crystal	symmetry	system	theory	remark	result	measured
pyrochlore O7V2Y2	-	-	r2SCAN+U	-	mean combined spin moment of each V atom and the polarization it induces 1 μB	-
hexagonal CuZn15	P-6m2, #187	-	r2SCAN	-	cell length a 5.394 Å; lattice parameter c 8.766 Å	-
orthorhombic Ge3PbSi	Imm2, #44	fixed SnGe3Si cell	LDA	-	average DOS within approximately ±0.2 eV of the Fermi level 0.049 states/eV per atom	-
cubic AlCoMn2	F-43m, #216	biaxially strained by -0.75% in the (110) plane	PBEsol+DMFT	-	max. long-lived d moment (PM state) 3.075 μB; maximum short-time (τ = 0) d-shell moment 3.354 μB	-
CaSi(PO4)2	C2/m	-	r2SCAN	-	formation enthalpy -2.8 eV per atom	-
monoclinic KRbSe5	Cm, #8	-	r2SCAN+rVV10	-	splitting of the top two valence bands 0.86 eV	-
titanite-type CaGe2O5	C2/c, #15	Li substituting for Ca (Li_Ca), at the chemical potential limit most favorable to the defect	r2SCAN with HSE06 band edges	further charges may be stable	defect formation energy of the +1 charge state for EF at the valence band edge 2.25 eV; defect formation energy of the 0 charge state for EF at the valence band edge 1.69 eV; defect formation energy of the -1 charge state for EF at the valence band edge 3.08 eV	-
trigonal Mo2S5Te3Ti2	P3m1, #156	+0.75% axial strain in the [1-100] direction	HSE06+D3(BJ)	-	average DOS within approximately ±0.4 eV of the Fermi level 0.213 states/eV per atom; elastic strain energy 0.213 meV atom⁻¹; longitudinal stress in uniaxial tension (+) or compression (−) 0.846 GPa	-
Rb2MnIr3O12	R-3m	-	r2SCAN	-	absolute local spin moment on Mn including SOC 2.34 μB; absolute local spin moment on Ir including SOC 0.52 μB	-
Pt(001)/ζ-Fe2N-type Mo2C(110) interface	-	-	r2SCAN+rVV10	-	interface spacing 1.78 Å	-
tetragonal Al8PdY2	P4/mmm, #123	-	r2SCAN	-	450 nm reflectance 60 %; 550 nm reflectance 57 %; 633 nm reflectance 55 %; 650 nm reflectance 54 %	-
MgFe4P12O36	P1	-	r2SCAN+U	-	stiffness matrix element C25 -0.4 GPa; stiffness matrix element C34 -3.1 GPa; stiffness matrix element C35 6.2 GPa; stiffness matrix element C45 -3.4 GPa	-
tetragonal magnesium germanium nitride (MgGeN2)	I-42d, #122	H at an interstitial site (H_i)	DD-RSH-CAM	-	trap level Et − Ev (+1/−1) 3.79 eV; trap depth Ec − Et (+1/−1) 0.83 eV	-
stannite copper manganese tin sulfide	I-42m, #121	-	r2SCAN	-	cell length a 5.485 Å; lattice parameter c 10.80 Å; ρ_calc 4.382 g/cm3; ⟨dNN⟩ 2.334 Å; shortest Cu–neighbor distance in the first coordination shell 2.304 Å; first-shell Cu bond distance (max.) 2.304 Å	a = 5.506 Å (tetragonal), density = 4.343 g/cm³ (tetragonal, X-ray density)
monoclinic Ca3Cr2Li4N6	C2/m, #12	-	r2SCAN	-	largest spin magnetic moment in an atom-centered sphere 0.99 μB	-
CaAl2SiO4(OH)4	I41/a	-	r2SCAN	-	ratio of bulk to shear moduli (K/G) 1.59; longitudinal wave speed cL 7.97 km s⁻¹; speed of sound (transverse waves) 4.66 km s⁻¹; average sound velocity 5.17 km s⁻¹; θ_Debye 744 K; lower limit of lattice thermal conductivity 2.2 W/m-K	-
orthorhombic mercury selenide (HgSe)	Pnma, #62	-	r2SCAN+rVV10	-	Vzz at the Se nucleus -10.3 ×10²¹ V/m²; asymmetry parameter of the electric field gradient at Se 0.48	-
NiIrSn2	Pnnm	-	r2SCAN	-	volume 18 A^3/atom	-
trigonal sodium hexafluoroplatinate (Na2PtF6)	P321, #150	-	r2SCAN	-	bulk modulus B 34 GPa	-
tetragonal GaMoRu2	P4/mmm, #123	-	r2SCAN	-	imaginary dielectric function ε2 (interband only) at 3 eV 30; imaginary dielectric function ε2 (interband only) at 5 eV 11	-
orthorhombic B6TaV3 (1 1 0) surface	Amm2, #38	-	r2SCAN	-	work function 4.5 eV	-
monoclinic AsBi2Ca6P	P21/c, #14	C substituting for P (C_P)	r2SCAN+rVV10 with HSE06 band edges	further charges may be stable	unpaired electron count at charge 0 1; unpaired electron count at charge -1 0.00	-
NbCuGa	Amm2	-	r2SCAN	-	theoretical Eg 0.0 eV	-
rhombohedral CdNPPu	R-3m, #166	-	r2SCAN	-	Pu 6d orbital occupancy per atom 1.9; occupied Pu 6d band centre relative to EF -3.54 eV; Pu 5f orbital occupancy per atom 5.0; occupied Pu 5f band centre relative to EF -1.76 eV; Cd 4d orbital occupancy per atom 9.9; occupied Cd 4d band centre relative to EF -9.19 eV	-
hexagonal bismuth tellurochloride (BiTeCl)	P63mc, #186	-	r2SCAN shifted to the HSE06 gap+SOC	-	theoretical absorption edge offset above Eg 0.08 eV; direct absorption onset at α = 10 μm⁻¹ 1.63 eV; direct-transition absorption coefficient α(589 nm) 19 per μm; photovoltaic efficiency limit of a 0.5 μm film from direct optical transitions 27.2 %	-
La4NTeSe2	Cmcm	-	r2SCAN+rVV10	-	ρλ product along the least favorable axis 47.3 ×10⁻¹⁶ Ω m²	-
tetragonal neodymium arsenate (NdAsO4)	I41/a, #88	conduction electrons	HSE06	-	Seebeck coefficient at 600 K and a carrier concentration of 1e+18 cm⁻³ -689 μV/K; Seebeck coefficient at 600 K and a carrier concentration of 1e+19 cm⁻³ -492 μV/K; Seebeck coefficient at 600 K and a carrier concentration of 1e+20 cm⁻³ -308 μV/K; Seebeck coefficient at 600 K and a carrier concentration of 1e+21 cm⁻³ -145 μV/K	-
Tl3Ge2Br7	I4/mmm	-	HSE06	-	theoretical minimum vertical gap between the valence and conduction bands 1.30 eV; theoretical SOC-corrected band gap 1.21 eV; theoretical Eg^dir (with SOC) 1.21 eV	-
rhombohedral CoFe3	R-3m, #166	-	r2SCAN	-	L* (CIELAB colour) 78; color coordinate a* 0.00; yellowness (b*) 0.00; chroma (C*ab) 0.00	-
rhombohedral Si5Sn3	R3m, #160	-	LDA	-	average DOS within approximately ±0.2 eV of the Fermi level 0.173 states/eV per atom	-
orthorhombic GeS(001) with a pyrochlore Ca2Ta2O7(110) overlayer	-	-	r2SCAN+rVV10 with HSE06 band edges	-	VBO (Ca2Ta2O7 relative to GeS) -1.84 eV; CBO (Ca2Ta2O7 relative to GeS) 0.182 eV	-
rhombohedral CGe2Si2	R3m, #160	+2.4% biaxial strain parallel to (0001), zero out-of-plane strain	HSE06	-	average DOS within approximately ±0.2 eV of the Fermi level 0.082 states/eV per atom; elastic strain energy 13.02 meV atom⁻¹; average of the two in-plane principal stresses (tension taken as positive) 4.896 GPa	-